First-principles data

formula & symmetry & theory & remark & result \\
\hline
CuRh2Zn intermetallic & I-4m2 & HSE & another spin order may be lower & magnetic moment 1.25 μB per formula unit \\
niobium nickel phosphide (NbNiP) & Pnma & r²SCAN & - & net magnetic moment 0.00 μB per formula unit \\
Sr2Sc2O5 & P-3m1 & r²SCAN & - & net moment 0.00 μB/formula unit \\
CdZn3S4 & P-43m & r²SCAN & - & total spin moment 0.00 μB/formula unit \\
strontium manganese fluoride (SrMnF4) & I4/mcm & HSE & other calculations of this phase find no net moment & total magnetization per formula unit 5.00 μ_B \\
Hf5Fe2Cu intermetallic & P3m1 & r²SCAN & the magnetic order is undecided & total spin moment per formula unit 3.48 μB \\
sodium nickel gallium oxide (NaNi3GaO5) & P2/m & r²SCAN & - & magnetic moment per formula unit 0.00 μB \\
Ga2 Li1 Na1 O12 Si4 & C2 & r²SCAN+rVV10 & - & total magnetic moment per formula unit 0.00 μB \\
Ca5Al6 & Cmmm & r²SCAN+rVV10 & - & total spin moment 0.00 μB/formula unit \\
Mn2GaC MAX phase & P63/mmc & r²SCAN+rVV10 & - & total spin moment 0.00 μB/formula unit \\
Ruddlesden–Popper La4Co3O10 & I4/mmm & GGA-PBEsol & doubtful; other calculations of this phase find no net moment & magnetic moment 3.82 μB per formula unit \\
cubic SrVO3 & Pm-3m & r²SCAN & - & magnetic moment 1.0 μB/formula unit \\
BaPt2Al2 intermetallic & I4/mmm & r²SCAN & - & magnetic moment 0.00 μB per formula unit \\
sodium zinc phosphide (NaZnP) & F-43m & r²SCAN+rVV10 & - & total spin moment per formula unit 0.00 μB \\
Cu2 Ge1 S1 Te2 & Imm2 & r²SCAN & - & magnetic moment 0.00 μB per formula unit \\
Ca3VO4 & Cmmm & MS2 & not the ground state & net moment 3.00 μB/formula unit \\
lanthanum aluminum germanide (LaAl2Ge2) & I4/mmm & GGA-PBE & - & total spin moment 0.00 μB per formula unit \\
Br2 I1 Tb1 & C2/m & rev-vdW-DF2 & 4f moments left out & total magnetization per formula unit 0.00 μ_B \\
barium yttrium tin selenide (BaY2SnSe6) & Pnma & r²SCAN & - & net magnetic moment 0.00 μB per formula unit \\
BaSrZrTiN4 & P4mm & r²SCAN & - & magnetic moment 0.00 μB per formula unit \\
scandium tin germanide (Sc2SnGe) & Imma & r²SCAN & - & total magnetic moment 0.00 μB/formula unit \\
TiMnAl2 intermetallic & P4/mmm & optB88-vdW & - & total spin moment 2.36 μB per formula unit \\
rubidium silver neptunium selenide (RbAgNpSe3) & Cmcm & r²SCAN+rVV10 & - & net magnetic moment 0.00 μB/formula unit \\
B1 BaO & - & r²SCAN & - & total spin moment 0.00 μB/formula unit \\